With r²SCAN+rVV10, we obtain for Tl2ThF6 in P-62m a total magnetic moment of 0.00 μB per formula unit.
Calculations on YMgAu in P-62m with r2SCAN yield a total spin moment of 0.00 μB per formula unit.
With r2SCAN, we obtain for La2O2Te in P-3m1 a net magnetic moment of 0.00 μB per formula unit.
Calculations on the Mn-Fe-Co-Ni compound MnFeCo2Ni4 in #25 with optB86b-vdW (remark: another spin order may be lower) yield a magnetic moment of 10.76 μB/formula unit.
With r2SCAN, we obtain for δ-zirconium(II) hydride a net moment of 0.00 μB/formula unit.
With r²SCAN+U+rVV10, we obtain for CoI2·2H2O in #2 a magnetic moment of 0.00 μB/formula unit.
With r²SCAN+rVV10, we obtain for SnGeSe2 in #26 a net moment per formula unit of 0.00 μB.
Calculations on Ba2Ca2P2O in #139 with r²SCAN+rVV10 yield a net moment per formula unit of 0.00 μB.
With r2SCAN, we obtain for LaAlTeO6 in #149 a total spin moment of 0.00 μB per formula unit.
With r2SCAN, we obtain for NbCu3 in Pmmn a total magnetic moment of 0.00 μB per formula unit.
With r2SCAN, we obtain for bismuth scandium oxide (BiSc2O2) in #139 a total magnetic moment per formula unit of 0.00 μB.
With r2SCAN, we obtain for the Fe-Ni compound Fe2Ni in #71 a total magnetic moment of 6.5 μB/formula unit.